When La2Ni2GeP (space group P-6m2) is calculated with r²SCAN, the volume of the conventional unit cell (Z = 1) is 121.1 Å³.
We ran PET-OMAD-S (machine-learned potential) on In5Bi3S3 (space group Pmm2) and found that its volume of the conventional unit cell (Z = 1) is 381.1 Å³.
When ordered GeS0.125Se0.875 (space group Pm) is calculated with rev-vdW-DF2, the volume of the conventional unit cell is 370.3 Å³ and the number of atoms in the cell is 16.
When ZnVGe (zinc vanadium germanide) (space group P4/nmm) is calculated with LDA, the volume of the conventional unit cell is 85.22 Å³ and the number of formula units Z is 2.